orthorhombic Ca3Au9Al2 (Immm, no. 71); DFT (r2SCAN); theoretical electronic band gap Eg with SOC included 0.00 eV
orthorhombic Mn3Pd3Pt2 (Cmmm, no. 65); DFT (r2SCAN); theoretical electronic band gap Eg with SOC included 0.00 eV
Y0.208La1.792O3 (Ia-3), random alloy; hybrid DFT (HSE06); theoretical electronic band gap Eg with SOC included 4.94 eV; theoretical Eg (direct) 5.15 eV; theoretical bowing parameter b of the energy gap 0.53 eV
monoclinic Ba6Au3Zn (P21/m, no. 11); DFT (r2SCAN); theoretical electronic band gap Eg with SOC included 0.00 eV
orthorhombic ZrPtGe (Pnma, no. 62); hybrid DFT (HSE06); theoretical electronic band gap Eg with SOC included 0.00 eV
Sn5As4Se (C2/m); hybrid DFT (HSE06); theoretical electronic band gap Eg with SOC included 0.00 eV
monoclinic PdPtSe4 (P2/m, no. 10); r²SCAN+rVV10; theoretical electronic band gap Eg with SOC included 0.00 eV
monoclinic Ba8RhAu2 (C2/m, no. 12); r²SCAN+rVV10; theoretical electronic band gap Eg with SOC included 0.00 eV